Bi(HSeO3)(SeO3) in Cc by r2SCAN+D4 → density 5.36 g/cm³, energy above competing phases 6 meV/atom
trigonal Cu$_{2}$ZnGaSi$_{2}$P$_{3}$S$_{3}$ in P3$_{1}$ by r²SCAN → density 3.81 g/cm³, energy above competing phases 26 meV/atom, cohesive energy 3.89 eV/atom
orthorhombic Li$_{2}$ZnSiSe$_{2}$S$_{2}$ in Pmn2$_{1}$ by r²SCAN → density 3.25 g/cm³, energy above competing phases 3 meV/atom, cohesive energy 3.61 eV/atom
rhombohedral ScTi$_{6}$B$_{4}$N$_{5}$ in R3m by GGA-PBEsol → density 5.06 g/cm³, energy above competing phases 19 meV/atom, states at Fermi level 0.26 per eV per atom
a-(SiO$_{2}$)$_{0.74}$(MgO)$_{0.26}$ by r2SCAN+rVV10 (remark: a learned potential made the glass) → density 2.421 g/cm³, Young's modulus 75.181 GPa, mean coordination of the cations 4.114, mean bond length 1.732 Å, formation energy -2.956 eV/atom
a-(Al$_{2}$O$_{3}$)$_{0.266}$(BaO)$_{0.443}$(SiO$_{2}$)$_{0.291}$ by r2SCAN+rVV10 (remark: a learned potential made the glass) → density 3.922 g/cm³, Young's modulus 64.032 GPa, mean coordination of the cations 5.190, mean bond length 2.250 Å, formation energy -3.230 eV/atom
triclinic Mn$_{2}$Sn$_{2}$O$_{5}$ in P$\bar{1}$ by r2SCAN+U+rVV10 → density 5.78 g/cm³, energy above competing phases 29 meV/atom
monoclinic La$_{4}$AgO$_{7}$ in C2/m by r2SCAN+rVV10 → density 6.89 g/cm³, energy above competing phases 12 meV/atom, cohesive energy 6.51 eV/atom, states at Fermi level 0.05 per eV per atom
tetragonal Ni$_{3}$Pd$_{4}$Cu in P4mm by r²SCAN → density 10.65 g/cm³, cohesive energy 4.30 eV/atom
triclinic SrInGaO$_{4}$ in P$\bar{1}$ by r²SCAN → density 5.69 g/cm³, cohesive energy 4.91 eV/atom
Sn3S2Se4 in P-3m1, P-3m1 order with 17% unlike pairs by r2SCAN+D3(BJ) → density 5.400 g/cm³, mean distance to the nearest neighbour 2.655 Å, lattice constant a 3.771 Å, lattice constant c 18.38 Å
CdSbAs in R3m by r2SCAN+rVV10 → density 6.95 g/cm³, energy above competing phases 198 meV/atom, cohesive energy 2.29 eV/atom, states at Fermi level 0.399 per eV per atom
orthorhombic bismuth metasilicate in Cmc2$_{1}$ by r²SCAN → density 7.82 g/cm³, energy above competing phases 11 meV/atom, cohesive energy 4.89 eV/atom
HoCu4Au in F-43m by r²SCAN → density 11.75 g/cm³, energy above competing phases -29 meV/atom, states at Fermi level 0.53 per eV per atom
Sc5SbSe5 in C2/m by r2SCAN+rVV10 → density 4.94 g/cm³, energy above competing phases 39 meV/atom, cohesive energy 5.18 eV/atom, states at Fermi level 0.36 per eV per atom
a-(HfO$_{2}$)$_{0.611}$(Al$_{2}$O$_{3}$)$_{0.208}$(Ta$_{2}$O$_{5}$)$_{0.181}$ by r2SCAN+rVV10 (remark: a learned potential made the glass) → density 7.571 g/cm³, Young's modulus 145.247 GPa, mean coordination of the cations 5.740, mean bond length 2.004 Å, formation energy -3.379 eV/atom
La8Fe4Ti4As3N12S in P4mm by r²SCAN → density 6.36 g/cm³, energy above competing phases 20 meV/atom, cohesive energy 5.82 eV/atom, states at Fermi level 0.16 per eV per atom
Hg3Cd8OsTe12 in P1 by r2SCAN+rVV10 → density 6.58 g/cm³, energy above competing phases 146 meV/atom, cohesive energy 2.39 eV/atom
hexagonal Rb$_{2}$ThAu$_{6}$ in P$\bar{6}$2m by r2SCAN+rVV10 → density 9.96 g/cm³, energy above competing phases 378 meV/atom, cohesive energy 3.53 eV/atom
a-(HfO$_{2}$)$_{0.87}$(Nb$_{2}$O$_{5}$)$_{0.13}$ by r2SCAN+rVV10 (remark: a learned potential made the glass) → density 8.178 g/cm³, Young's modulus 129.428 GPa, mean coordination of the cations 6.372, mean bond length 2.080 Å, formation energy -3.496 eV/atom
monoclinic Ti$_{5}$NbC$_{5}$ in C2/m by r²SCAN → density 5.25 g/cm³, energy above competing phases 32 meV/atom, cohesive energy 7.08 eV/atom, states at Fermi level 0.34 per eV per atom
a-Si$_{13}$Se$_{87}$ (at.%) by r2SCAN+rVV10 (remark: a learned potential made the glass) → density 3.90 g/cm³
tetragonal Nb$_{6}$AuIn in P4/mmm by r²SCAN → density 9.85 g/cm³, energy above competing phases 27 meV/atom, cohesive energy 5.64 eV/atom, states at Fermi level 0.78 per eV per atom
MoAlSi in P3212 by r²SCAN → density 5.903 g/cm³, mean distance to the nearest neighbour 2.576 Å, lattice constant a 4.729 Å, lattice constant c 6.580 Å, mean distance from the Mo site to its 12 nearest neighbours 2.756 Å